Computed values

Calculations on SrGa3Sn [Imm2] with DFT (r2SCAN) yield a NN Ga–Ga separation of 2.58 Å, a d_NN(Ga–Sn) of 2.69 Å and a d_NN(Sr–Ga) of 3.37 Å.
With DFT (r2SCAN), we obtain for Sr₃Pt₂Ga₉ [Immm] a d_NN(Pt–Ga) of 2.54 Å, a NN Ga–Ga separation of 2.71 Å and a d_NN(Sr–Ga) of 3.17 Å.
With r2SCAN+rVV10, we obtain for C₂₄H₂₀Br₂N₂O₄ [P-1] a d_NN(C–H) of 1.08 Å, a d_NN(C–N) of 1.31 Å, a d_NN(C–O) of 1.35 Å, a NN C–C separation of 1.36 Å and a d_NN(C–Br) of 1.90 Å.
Calculations on NbNi₂Al₃ [P4/mmm] with DFT (r2SCAN) yield a d_NN(Ni–Al) of 2.46 Å and a NN Nb–Nb separation of 2.86 Å.
Calculations on Zn(IO₃)(OH) [Cc] with r2SCAN+rVV10 yield a d_NN(H–O) of 0.97 Å, a d_NN(I–O) of 1.79 Å and a d_NN(Zn–O) of 1.94 Å.
Calculations on Ti₂RhPd₂ [Cmcm] with DFT (r2SCAN) yield a d_NN(Ti–Pd) of 2.61 Å and a d_NN(Ti–Rh) of 2.74 Å.
With DFT (r2SCAN), we obtain for Zr2TiSe4 [C2/m] a d_NN(Ti–Se) of 2.62 Å and a d_NN(Zr–Se) of 2.69 Å.
Calculations on Hg₂SeBrCl [C2/m] with r2SCAN+rVV10 yield a d_NN(Hg–Cl) of 2.38 Å, a d_NN(Hg–Se) of 2.46 Å and a d_NN(Hg–Br) of 2.65 Å.